Simulation summary

According to DD-RSH-CAM, arsenic at the tellurium position in sphalerite-type CdTe (remark: further charges may be stable) has a transition level above valence band (+1/0) of 0.12 eV, a transition level below conduction band (+1/0) of 1.85 eV, a transition level above valence band (0/-1) of 0.46 eV and a transition level below conduction band (0/-1) of 1.51 eV. In the lab, CdTe (F-43m) shows a defect level above the valence band of 90 meV (polycrystal, for As, acceptor, low-temperature photoluminescence).